Calculated properties

[r2SCAN] LaLuS3 (#62): conventional cell volume = 488.8 Å³, number of formula units Z = 4, volume per atom = 24.44 Å³
[r2SCAN] LaCu2F6 (#12): conventional cell volume = 265.7 Å³, number of formula units Z = 2
[PBE] Cs2RbMnF6 (P4/mnc): conventional cell volume = 414.0 Å³, number of formula units Z = 2, volume per atom = 20.70 Å³
[r2SCAN] MgY4Ga3 (P4/mmm): conventional cell volume = 188.3 Å³, number of atoms in the cell = 8
[PET-OMat-S (machine-learned potential)] ordered Ge0.25Si0.75 (#63): conventional cell volume (16 atoms) = 338.1 Å³, volume per atom = 21.13 Å³
[HSE06] B6Ge (#166): conventional cell volume (hexagonal axes) = 398.0 Å³, number of formula units Z = 6
[r2SCAN] Tl3WO3F3 (R3): conventional cell volume (hexagonal axes, Z = 3) = 552.9 Å³
[r2SCAN] URuSn5 (P4/mmm): conventional cell volume (Z = 1) = 163.9 Å³
[PBEsol] Fe2CoPd2Ni3 (#12): conventional cell volume (16 atoms) = 189.6 Å³, volume per atom = 11.85 Å³
[LDA] sodium gallate (NaGaO2) (#156): conventional cell volume = 50.63 Å³, number of atoms in the cell = 4
[r2SCAN] In2Ga3O7 (#11): conventional cell volume = 571.7 Å³, number of atoms in the cell = 48
[PBEsol] ordered In0.5Al0.5As0.25Sb0.75 (#156): conventional cell volume = 241.3 Å³, number of atoms in the cell = 8